## SrAu2In3 (C2/m, No. 12)
DFT-r2SCAN results
mean Bader basin volume (Sr): 19.9 Å³
mean Bader basin volume (Au): 28.6 Å³
mean Bader basin volume (In): 24.5 Å³

## CsK2VBr8 (P2/m)
r2SCAN+rVV10 results
mean Bader basin volume (Cs): 38.2 Å³
mean Bader basin volume (K): 20.2 Å³
mean Bader basin volume (V): 9.5 Å³
mean Bader basin volume (Br): 35.4 Å³

## AgCuBr3 (C2/c)
r2SCAN+U+rVV10 results
mean Bader basin volume (Ag): 18.3 Å³
mean Bader basin volume (Cu): 15.0 Å³
mean Bader basin volume (Br): 31.0 Å³

## Cs3AlGe2O7 (C2/c, No. 15)
DFT-r2SCAN results
mean Bader basin volume (Cs): 35.7 Å³
mean Bader basin volume (Al): 3.5 Å³
mean Bader basin volume (Ge): 7.9 Å³
mean Bader basin volume (O): 18.0 Å³